Computed values

Q: What does N12 give for CrAs2 (Pnn2)?
A: The unit cell volume (6 atoms) is 96.03 Å³.

Task: estimate the r2SCAN+rVV10 result for Tl3NdSe3 (P21/m).
Answer: volume of the conventional unit cell (Z = 2) 462.3 Å³ and volume per atom 33.02 Å³

Task: estimate the r2SCAN result for In4AlSb5 (R-3m).
Answer: volume of the conventional unit cell (hexagonal axes) 818.2 Å³, number of formula units Z 3 and volume per atom 27.27 Å³

Task: estimate the PET-OMAD-S (machine-learned potential) result for Au3Ag2 (P4/m).
Answer: unit-cell volume (Z = 2) 168.1 Å³ and volume per atom 16.81 Å³